Simulation summary

With r2SCAN + SOC, we obtain for Ag2Al2SeTe3 in C2 a undoped Seebeck coefficient (best conducting, 900 K) of -579 μV/K, a undoped Seebeck coefficient (second, 900 K) of -621 μV/K and a undoped Seebeck coefficient (third, 900 K) of -630 μV/K.
With mBJ, we obtain for As2Na2Th in P-3m1 (at the lattice parameters of Na2ThP2) a calculated band gap of 1.78 eV.
With r2SCAN, we obtain for Hf4Se in I-42d a colour CIELAB (L*) of 78, a colour CIELAB (a*) of 0.00, a colour CIELAB (b*) of 3 and a colour CIELAB (C*) of 3.
Calculations on a F monovacancy (V_{F}) in F5H4K in I4_1/a (Wyckoff site 4b, x = 0, y = 0.25, z = 0.62, growth conditions minimizing the defect formation energy) with r2SCAN with HSE06 band edges yield a formation energy with Fermi level in mid gap of 0.81 eV.
Calculations on Ba3Rh2In4 in C2/m with r2SCAN yield a width of hyperbolic range of 0.00 eV and a mean interband ε2 from 800 to 2500 nm of 34.
With r2SCAN+rVV10, we obtain for chalcopyrite CdSb2Sn a rms displacement along one axis at 0 K (Cd) of 0.048 Å, a rms displacement along one axis at 0 K (Sn) of 0.042 Å and a rms displacement along one axis at 0 K (Sb) of 0.042 Å.
With r2SCAN, we obtain for Ga2Ir2Y in I4/mmm an electrons per atom (filled shells, Ga 4p) of 2.1 and a band centre from the Fermi level (filled shells, Ga 4p) of -4.07 eV.
With r2SCAN, we obtain for AgF6PdTl2 in I4/m a mean Bader basin volume (Tl) of 27.4 Å³, a mean Bader basin volume (Ag) of 15.7 Å³, a mean Bader basin volume (Pd) of 12.5 Å³ and a mean Bader basin volume (F) of 13.3 Å³.
With r2SCAN, we obtain for NdNiSi2 in Cmcm a mean Bader basin volume (Nd) of 18.7 Å³, a mean Bader basin volume (Ni) of 14.7 Å³ and a mean Bader basin volume (Si) of 17.7 Å³.
Calculations on HgSSeZn in P3m1 with evGW@r2SCAN yield a calculated band gap of 1.35 eV.
Calculations on trivanadium pentoxide in P-1 with r2SCAN+U yield a log moment slope with log volume of 0.22 and a hydrostatic bulk modulus of 211 GPa. When V3O5 (P2/c) is measured, the bulk modulus is 269 GPa (single crystal, isothermal, linear PV fit, diamond anvil cell XRD).
Calculations on Cs2BaNpO6 in Fm-3m with r2SCAN yield a net spin moment (with spin-orbit coupling) of 0.58 μB per formula unit.
Calculations on the (10-17) face of Ba6Nb4O18Sn in R-3m (outermost layer BaO, subsurface O and Ba, from the bulk band edges) with HSE06 yield a surface ionization energy of 5.97 eV.
With r2SCAN, we obtain for ZrTa3 in Cmmm a bulk modulus of 161 GPa.
With r2SCAN, we obtain for OZr3 in P6_322 a resistivity times mean free path along worst axis of 36.9 ×10⁻¹⁶ Ω m².
With MS2, we obtain for Ag3CrSe4 in P-43m a density of states within about 0.2 eV of the Fermi level of 0.601 states/eV per atom, a spin polarisation near the Fermi level of 35.17 % and a largest spin moment on one atom of 1.984 μB.
Calculations on AlGaNi2 in P4/mmm with vdW-DF-cx yield an energy of formation of -0.55 eV per atom.
With r2SCAN+D3(BJ), we obtain for phosphorus trifluoride in Ama2 (ε_biax = +1.5% in the (100) plane) a volume of 16.7 Å³ per atom.
Calculations on Cd4TaNbO9 in P3c1 with r2SCAN yield a hole mass (harmonic mean over directions) of 1.967 m_e.
With r2SCAN, we obtain for Li2AcRhH8 in P-3m1 a field gradient Vzz (Rh) of 1.86 ×10²¹ V/m² and a field gradient's asymmetry (Rh) of 0.00.
Calculations on n-type conduction in scandium oxysulfide in P6_3/mmc with r2SCAN + SOC yield a Seebeck coefficient at 300 K (doping 1e+18 per cm³) of -530 μV/K, a Seebeck coefficient at 300 K (doping 1e+19 per cm³) of -333 μV/K, a Seebeck coefficient at 300 K (doping 1e+20 per cm³) of -152 μV/K and a Seebeck coefficient at 300 K (doping 1e+21 per cm³) of -40 μV/K.
Calculations on CoGe2Y2 in C2/m with r2SCAN yield a log moment slope with log volume of 1.78 and a hydrostatic bulk modulus of 92.0 GPa.
With HSE06, we obtain for interstitial Ta (Ta_{i}) in weberite-type O7TaY3 in C222_1 a transition level above valence band (+5/+4) of 3.43 eV, a transition level below conduction band (+5/+4) of 1.72 eV, a transition level above valence band (+1/-1) of 3.93 eV and a transition level below conduction band (+1/-1) of 1.22 eV.
With r2SCAN, we obtain for Zr5Ru6Ga in Immm a calculated band gap of 0.00 eV.
With r2SCAN, we obtain for the (110) face of Al3CuRu2 in P4/mmm (d_slab = 8.6 Å) a density of states within about 0.2 eV of the Fermi level of 0.446 states/eV per atom.
Calculations on CCrGaTi in P6_3mc with r2SCAN yield a field gradient Vzz (Ti) of 2.56 ×10²¹ V/m², a field gradient's asymmetry (Ti) of 0.02, a quadrupole coupling size (Ti) of 15.3 MHz, a highest NQR line (Ti) of 3.27 MHz, a field gradient Vzz (Cr) of 0.85 ×10²¹ V/m² and a field gradient's asymmetry (Cr) of 0.86.
Calculations on B4O5F2 in C2/m with r2SCAN+rVV10 yield a field gradient Vzz (F) of 13.4 ×10²¹ V/m² and a field gradient's asymmetry (F) of 0.70.
With r2SCAN, we obtain for Gd2PbS8Si2 in Cc an electrons per atom (filled shells, Pb 6s) of 2.0, a band centre from the valence band top (filled shells, Pb 6s) of -6.69 eV, an electrons per atom (filled shells, Pb 6p) of 1.4, an electrons per atom (filled shells, Gd 5d) of 1.7, an electrons per atom (filled shells, Gd 4f) of 7.1 and a band centre from the valence band top (filled shells, Gd 4f) of -4.63 eV.
Calculations on MgNiRh2C in P4/mmm with r2SCAN yield a width of hyperbolic range of 0.00 eV and a mean interband ε2 from 800 to 2500 nm of 43.
With r2SCAN, we obtain for the (0001) face of O6SnV2 in P-31m (outermost layer Sn, subsurface 3 O) a work function of 4.39 eV.
With r2SCAN, we obtain for amorphous 66.7SiO2–27.3Y2O3–6Al2O3 (mol%) (remark: a learned potential made the glass) a formation energy of -3.295 eV/atom.
With r2SCAN+rVV10, we obtain for F-43m GaAs(110) on Amm2 BaTiO3(010), fit 3 a work of separation of 0.614 J/m², a shortest distance across of 1.80 Å and an interface dipole of 0.444 eV.